Computed values

palladium chromium fluoride PdCrF$_6$ (space group R$\bar{3}$, rhombohedral) by r2SCAN+U → effective mass of conduction electrons within the a–b plane 6.3 m_e, electron effective mass along [001] 5.6 m_e
Ba2(BO3)I (space group P-3m1) by r²SCAN → effective mass of conduction electrons within the a–b plane 0.45 m_e, electron effective mass along [001] 0.60 m_e
Ba$_2$O$_6$SbZn (space group R$\bar{3}$m, rhombohedral) by r²SCAN → effective mass of conduction electrons within the a–b plane 5.2 m_e, electron effective mass along [001] 24 m_e
PbAcTaO6 (space group P-31c) by r²SCAN → effective mass of conduction electrons within the a–b plane 0.46 m_e, electron effective mass along [001] 2.0 m_e
LaNaO$_4$Si (space group Pnma, orthorhombic) by r²SCAN → m$_e$*[010] 0.67 m_e, electron effective mass along [001] 0.86 m_e, electron effective mass along a 0.93 m_e
MnSn5Br12 (space group C2/m) by r2SCAN+U+rVV10 → electron effective mass along a 0.35 m_e, m$_e$*[010] 0.35 m_e
lithium silver mercury chloride LiAgHgCl$_4$ (space group Imma, orthorhombic) by r²SCAN → electron effective mass along a 0.38 m_e, electron effective mass along [001] 0.40 m_e, m$_e$*[010] 0.42 m_e
rubidium aluminum vanadium fluoride RbAlVF$_6$ (space group Imma, orthorhombic) by r2SCAN+U → electron effective mass along a 0.54 m_e, electron effective mass along [001] 0.56 m_e, m$_e$*[010] 0.56 m_e
TlSn2MoF8 (space group P-1) by r2SCAN+U → electron effective mass at 20° from [11$\bar{1}$] 0.39 m_e, electron effective mass at 26° from [1$\bar{1}$1] 0.73 m_e, electron effective mass at 11° from [011] 2.0 m_e
Ba3PrRhO6 (space group R-3c) by r²SCAN → effective mass of conduction electrons within the a–b plane 3.4 m_e, electron effective mass along [001] 1.1 m_e
BaAgP (space group I41md) by r2SCAN+rVV10 → effective mass of conduction electrons within the a–b plane 0.14 m_e, electron effective mass along [001] 0.12 m_e
Cs2SnOS2 (space group C2/m) by r2SCAN+rVV10 → electron effective mass at 14° from the a axis 0.39 m_e, electron m* at 14° relative to the a–b plane normal 0.43 m_e, m$_e$*[010] 0.70 m_e
cesium yttrium scandium sulfide Cs$_3$Y$_2$ScS$_6$ (space group C2/m, monoclinic) by r2SCAN+rVV10 → electron m* at 3° relative to the a–b plane normal 0.63 m_e, effective electron mass m*$_e$ (⊥ to that direction) 0.49 m_e
americium tantalum oxide AmTa$_2$O$_7$ (space group C2/m, monoclinic) by r²SCAN → m$_e$*[010] 2.4 m_e, electron effective mass along a 26 m_e
C$_8$H$_{14}$O$_{12}$Sr$_2$ (space group P2$_1$/c, monoclinic) by r2SCAN+rVV10 → effective mass of electrons at an angle of 7° to the normal of the (100) plane 3.1 m_e, m$_e$*[010] 4.7 m_e, effective electron mass at 7° to the c direction 16 m_e